Calculated properties

CaAu2In2 (space group #11) by r2SCAN -> volume of the unit cell (10 atoms) 235.0 Å³
Eu3Fe5O12 (space group #230) by PBE -> cell volume 1970 Å³, number of formula units Z 8
spinel MgSc2Se4 by r2SCAN+rVV10 -> volume of the conventional unit cell 1380 Å³, number of atoms in the cell 56
rhombohedral BaTiO3 (space group #160) by PBE -> unit cell volume (hexagonal axes, Z = 3) 203.1 Å³, volume per atom 13.54 Å³
YLiGa (space group #12) by r2SCAN+rVV10 -> unit cell volume (12 atoms) 246.4 Å³
brookite (TiO2) by r2SCAN -> conventional cell volume 258.5 Å³, number of formula units Z 8
TiAlSi (space group #129) by r2SCAN -> unit cell volume (Z = 2) 96.24 Å³
Cu2Ga3Al3 (space group P-4m2) by PET-OMat-S (machine-learned potential) -> cell volume 124.0 Å³, number of formula units Z 1
Ge3SbO4F3 (space group #146) by r2SCAN+rVV10 -> cell volume V (hexagonal axes, 33 atoms) 517.8 Å³, volume per atom 15.69 Å³
Na4CuF5 (space group #166) by r2SCAN+rVV10 -> volume of the conventional unit cell (hexagonal axes) 377.7 Å³, number of formula units Z 3
Hf3SnO8 (space group #3) by r2SCAN -> unit cell volume 145.7 Å³, number of atoms in the cell 12
MoMnCu6 (space group #187) by HSE06 (remark: not the ground state) -> conventional cell volume (Z = 1) 104.4 Å³
InGaPSb (space group Pmn21) by PET-OMat-S (machine-learned potential) -> volume of the unit cell (8 atoms) 222.1 Å³
WNbVMoO10 (space group #25) by CHGNet 0.3.0 (machine-learned potential) -> cell volume V (14 atoms) 201.3 Å³
LaCuMnGe2 (space group #119) by PET-OMat-S (machine-learned potential) -> unit-cell volume (Z = 2) 189.0 Å³
Lu5Cr3O12 (space group #1) by r2SCAN+U -> conventional cell volume (20 atoms) 245.4 Å³
Y6PdBi2 (space group #189) by r2SCAN+D3(BJ)-ATM -> cell volume 253.9 Å³, number of formula units Z 1, volume per atom 28.21 Å³
KSmTe2 (space group #166) by r2SCAN+rVV10 -> conventional cell volume (hexagonal axes, 12 atoms) 432.4 Å³
HfZrMoN2 (space group R3m) by HSEsol -> cell volume (hexagonal axes, Z = 3) 189.9 Å³, volume per atom 12.66 Å³
MnGaB (space group #65) by SG4 -> conventional cell volume (12 atoms) 128.5 Å³
MgSiO3 (space group #12) by MACE-MPA-0 (machine-learned potential) -> unit-cell volume (20 atoms) 208.4 Å³, volume per atom 10.42 Å³
SrBi2O4 (space group #139) by r2SCAN -> cell volume (14 atoms) 253.8 Å³
CuInGeS4 (space group #82) by r2SCAN+rVV10 -> unit cell volume 306.6 Å³, number of atoms in the cell 14, volume per atom 21.90 Å³
B4 MgSe by HSE06+D3 -> conventional cell volume (4 atoms) 101.0 Å³